We ran HSE06 on C16H17NO3S in P-1 and found that its calculated E$_{g}$^dir is 3.86 eV and its calculated electronic band gap E$_{g}$ with SOC included is 3.86 eV. We ran r2SCAN+rVV10 on Pd(001) on NaF(001) (rock salt structure) (remark: this method failed a lab check: a work of adhesion's change between two substrates) and found that its W$_{sep}$ is 0.48 J m⁻², its work of adhesion (lesser of the work of separation and twice the metal surface energy) is 0.48 J m⁻² and its contact angle is 140 deg. When $\mathrm{Va_{As}}$ in AsTeSe in C2/m (in the growth that favours it most) is calculated with r2SCAN+rVV10 with HSE06 band edges (remark: further charges may be stable), the defect formation energy ΔH$_{D}$,q (q = 0, E$_{F}$ = E$_{V}$) is 0.92 eV, the defect formation energy ΔH$_{D}$,q (q = -1, E$_{F}$ = E$_{V}$) is 0.93 eV and the defect formation energy ΔH$_{D}$,q (q = -3, E$_{F}$ = E$_{V}$) is 0.97 eV. When $\mathrm{Va_{N}}$ in lithium azide (LiN$_{3}$) in C2/m (site 2d at 0 0.5 0.5) is calculated with HSE06, the (+/0) defect level above the top of the valence band is 3.54 eV, the (+/0) defect level below the bottom of the conduction band is 1.48 eV, the (0/-) defect level above the top of the valence band is 4.51 eV and the (0/-) defect level below the bottom of the conduction band is 0.51 eV.